{"compound": "Rb3Pu3NbS8", "space_group": "R-3m", "method": "r²SCAN+rVV10", "Pu atomic magnetic moment μ(Pu) [Bohr magnetons]": 4.70, "Nb atomic magnetic moment μ(Nb) [Bohr magnetons]": 0.74}
{"compound": "monoclinic La3Fe2Ga3", "space_group": "C2/m", "method": "r2SCAN", "Fe atomic magnetic moment μ(Fe) [Bohr magnetons]": 2.29}
{"compound": "tetragonal Ni4Pt", "space_group": "I4/m", "method": "r2SCAN", "Ni atomic magnetic moment μ(Ni) [Bohr magnetons]": 0.86, "Pt atomic magnetic moment μ(Pt) [Bohr magnetons]": 0.39}
{"compound": "Fe5Sn", "space_group": "C2/m", "method": "r2SCAN", "Sn atomic magnetic moment μ(Sn) [Bohr magnetons]": -0.08}
{"compound": "monoclinic AuRhF5", "space_group": "C2/c", "method": "r2SCAN", "Au atomic magnetic moment μ(Au) [Bohr magnetons]": 0.51, "Rh atomic magnetic moment μ(Rh) [Bohr magnetons]": 0.11}
{"compound": "monoclinic Pa5PuN6", "space_group": "C2/m", "method": "r2SCAN", "Pu atomic magnetic moment μ(Pu) [Bohr magnetons]": 4.27}
{"compound": "triclinic C16H20CuN14", "space_group": "P-1", "method": "r²SCAN+rVV10", "Cu atomic magnetic moment μ(Cu) [Bohr magnetons]": 0.66}
{"compound": "cubic V15Rh", "space_group": "Pm-3m", "method": "r2SCAN", "Rh atomic magnetic moment μ(Rh) [Bohr magnetons]": 0.03}
{"compound": "KCeF4", "space_group": "Pnma", "method": "r²SCAN+U", "Ce atomic magnetic moment μ(Ce) [Bohr magnetons]": 0.94}
{"compound": "triclinic Ca2FeRhO6", "space_group": "P-1", "method": "r²SCAN+U", "Rh atomic magnetic moment μ(Rh) [Bohr magnetons]": 0.88}
{"compound": "C13H8CuN4O6", "space_group": "P-1", "method": "r²SCAN+rVV10", "Cu atomic magnetic moment μ(Cu) [Bohr magnetons]": 0.67}
{"compound": "NaCuPuS3", "space_group": "Cmcm", "method": "r2SCAN", "Cu atomic magnetic moment μ(Cu) [Bohr magnetons]": -0.11, "Pu atomic magnetic moment μ(Pu) [Bohr magnetons]": 4.12}
{"compound": "monoclinic YTi(PO4)2", "space_group": "C2", "method": "r²SCAN+U", "Ti atomic magnetic moment μ(Ti) [Bohr magnetons]": 0.70}
{"compound": "RbK2ZnF6", "space_group": "P21/c", "method": "r2SCAN", "Zn atomic magnetic moment μ(Zn) [Bohr magnetons]": 0.29}
{"compound": "ZrVFe", "space_group": "Imma", "method": "r2SCAN", "Zr atomic magnetic moment μ(Zr) [Bohr magnetons]": -0.19, "V atomic magnetic moment μ(V) [Bohr magnetons]": -1.11, "Fe atomic magnetic moment μ(Fe) [Bohr magnetons]": 2.26}
{"compound": "La4Sn2As", "space_group": "I-42d", "method": "r2SCAN", "La atomic magnetic moment μ(La) [Bohr magnetons]": 0.07}
{"compound": "ZrMn2Si2", "space_group": "I4/mmm", "method": "r2SCAN", "Zr atomic magnetic moment μ(Zr) [Bohr magnetons]": -0.13, "Mn atomic magnetic moment μ(Mn) [Bohr magnetons]": 2.33, "Si atomic magnetic moment μ(Si) [Bohr magnetons]": -0.06}
{"compound": "tetragonal CrRu4Ga3", "space_group": "I4/mmm", "method": "r2SCAN", "Cr atomic magnetic moment μ(Cr) [Bohr magnetons]": 2.49, "Ru atomic magnetic moment μ(Ru) [Bohr magnetons]": -0.31}
{"compound": "monoclinic La2CrVS6", "space_group": "P2_1/c", "method": "r2SCAN", "Cr atomic magnetic moment μ(Cr) [Bohr magnetons]": 2.78, "V atomic magnetic moment μ(V) [Bohr magnetons]": 1.69}
{"compound": "CoGeRuO6", "space_group": "P-31c", "method": "r²SCAN+U", "Co atomic magnetic moment μ(Co) [Bohr magnetons]": 2.66, "Ru atomic magnetic moment μ(Ru) [Bohr magnetons]": -1.19}
{"compound": "CaMnAmTiO6", "space_group": "Pc", "method": "r²SCAN+U", "Mn atomic magnetic moment μ(Mn) [Bohr magnetons]": -3.26, "Am atomic magnetic moment μ(Am) [Bohr magnetons]": 5.37}
{"compound": "monoclinic Rb3Cd2CrCl9", "space_group": "C2/m", "method": "r²SCAN+U+rVV10", "Cr atomic magnetic moment μ(Cr) [Bohr magnetons]": 3.44}
{"compound": "cubic LaCu3Ti4O12", "space_group": "Im-3", "method": "r²SCAN+U", "Cu atomic magnetic moment μ(Cu) [Bohr magnetons]": 0.50, "O atomic magnetic moment μ(O) [Bohr magnetons]": 0.05}
{"compound": "tetragonal Ce2Pd2In", "space_group": "P4/mbm", "method": "r2SCAN", "Ce atomic magnetic moment μ(Ce) [Bohr magnetons]": 0.84}